{"formula": "Fd-3m La2Hf2O7(110) on P63/mmc LiO(11-20)", "xc": "r2SCAN+rVV10 with HSE06 band edges", "valence offset (film less substrate) [eV]": -0.91, "conduction offset (film less substrate) [eV]": 0.63}